Computed values

[SevenNet-l3i5 (machine-learned potential)] HfTiO4 (Pmn21): volume of the conventional unit cell (12 atoms) = 140.4 Å³
[r2SCAN] As2Bi2Pd7Sb (I4/mmm): unit-cell volume (Z = 2) = 480.5 Å³, volume per atom = 20.02 Å³
[PET-OMAD-S (machine-learned potential)] cadmium magnesium selenide Cd3Mg2Se5 (Imm2): cell volume V = 546.5 Å³, number of formula units Z = 2, volume per atom = 27.33 Å³
[PBEsol] Co6Pt2Ni (C2/m): unit-cell volume = 207.8 Å³, number of formula units Z = 2
[HSE06] CsOS2V2 (P4/mmm): unit cell volume = 120.1 Å³, number of formula units Z = 1
[r2SCAN+rVV10] ClCs3O (P6_3/mmc): volume of the conventional unit cell = 346.2 Å³, number of atoms in the cell = 10, volume per atom = 34.62 Å³
[PET-MAD-S 1.6 (machine-learned potential)] Li3WCl6 (Fm-3m): volume of the unit cell = 910.5 Å³, number of formula units Z = 4
[PBEsol] Ba-Rh-Sn compound BaRh2Sn2 (I4/mmm): volume of the unit cell (Z = 2) = 234.0 Å³